Crystal & Case & Functional & log₁₀ D*(O) (value or upper bound, 1200 K, 2% O vacancies, MD with a DFT-corrected MLIP) [cm²/s] & log O-ion conductivity (or upper bound) at 1200 K with 2% O vacancies [log₁₀ of S/cm] & Activation energy for O diffusion with 2% O vacancies from MD with a DFT-corrected potential [eV] \\
\hline
orthorhombic CaTiO3 & element: O, temperature: 1200, vacancies: 2 & PET-MAD corrected by r2SCAN+U, by classical dynamics & -6.41 & -0.87 & 0.49 \\